Formula; Symmetry; System; Theory; Remark; Result
KFeO3; No. 221; up-up-down spin configuration; DFT (r2SCAN); -; computed VBM–CBM gap 0.0 eV
6H-Ba4Ta2O9; No. 176; uniaxial strain ∥ [1-100]: -2.4%; hybrid DFT (HSE06); -; average strain perpendicular to the loading direction 0.823 %
KAgFeF6; No. 82; couplings: orders-hse06, transition: Néel, kelvin: 300; UppASD on a fit to orders in HSE06; -; "highest magnon frequency at 300 K 60.4 THz; line width Δν of the topmost magnon mode at 300 K 6.0 THz; Néel temperature used in the spin-dynamics simulation 567 K"
La6ZnAl3; P21/m; -; DFT (r2SCAN); -; "principal EFG component V_zz at the Zn site 0.70 ×10²¹ V/m²; asymmetry parameter of the electric field gradient at Zn 0.79; magnitude of C_Q(Zn) 2.06 MHz; highest Zn NQR frequency 0.563 MHz"
Na6ZnSn2; C2/m; (31-1) surface, ending in Sn over Na; DFT (r2SCAN); -; azimuthally averaged tensile surface stress -0.1 N/m
amorphous titanium bismuth oxide (Bi/(Ti+Bi) = 0.33); -; -; r2SCAN+rVV10; a learned potential made the glass; "density 5.913 g cm⁻³; Young's modulus 91.5 GPa; average number of nearest neighbors per cation 5.71; mean bond length ⟨d⟩ 2.081 angstrom; E_form -2.75 eV per atom"
Th2Pd2In; No. 127; -; DFT (r2SCAN); -; computed VBM–CBM gap 0.0 eV
HfRhPt; No. 194; -; DFT (r2SCAN); -; "CIELAB lightness 78; a* (CIELAB colour) 1; yellowness (b*) -2; CIELAB chroma C* 2"
LuNiO3 perovskite; No. 14; -; r2SCAN+U; -; "vibrational contribution to the free energy at 50 K 64 meV atom⁻¹; vibrational contribution to the free energy at 100 K 63 meV atom⁻¹; vibrational contribution to the free energy at 200 K 54 meV atom⁻¹; vibrational contribution to the free energy at 298 K 38 meV atom⁻¹; vibrational contribution to the free energy at 600 K -48 meV atom⁻¹; vibrational contribution to the free energy at 1000 K -218 meV atom⁻¹"
K2AgAs; No. 63; manganese-for-silver substitution, 25% Mn-doped; r2SCANh; -; "computed electronic gap between occupied and empty levels 0.764 eV; total spin magnetic moment of the cell 4 μB; largest local magnetic moment (spin contribution) 3.985 μB"
BaZn(CO3)F2; No. 176; -; DFT (r2SCAN); -; "vibrational contribution to the free energy at 50 K 78 meV atom⁻¹; vibrational contribution to the free energy at 100 K 75 meV atom⁻¹; vibrational contribution to the free energy at 200 K 63 meV atom⁻¹; vibrational contribution to the free energy at 298 K 43 meV atom⁻¹; vibrational contribution to the free energy at 600 K -53 meV atom⁻¹; vibrational contribution to the free energy at 1000 K -232 meV atom⁻¹"
Ti3Ru4Zn; No. 166; -; DFT (r2SCAN); -; "CIELAB lightness 81; a* (CIELAB colour) 0.00; yellowness (b*) -2; CIELAB chroma C* 2"
ZrV3In2C2; P3m1; -; DFT-PBEsol; -; "elastic stiffness c33 263.1 GPa; elastic stiffness c44 101.0 GPa; Poisson's ratio (Hill) 0.241; polycrystalline P-wave velocity 6.077 km s⁻¹; polycrystalline transverse sound velocity 3.548 km s⁻¹; Θ_D (elastic) 484.2 K"
Gd3Si5 on 6H-SiC(0001); -; -; r2SCAN with HSE06 band edges; "this method failed its lab check; 4f levels left out"; "barrier height Φ_Bn 0.63 eV; barrier height Φ_Bp 2.28 eV"
TiSe; P-6m2; S substituting for Se, 1 in 18; DFT-PBEsol; -; substitution energy -0.7 eV
KNpN2; No. 12; absolute temperature 300 K; DFT (r2SCAN); -; "median heat-carrier speed in the least thermally conductive direction 1.7 km s⁻¹; median lifetime of heat-carrying phonons along the direction of lowest thermal conductivity 24 ps"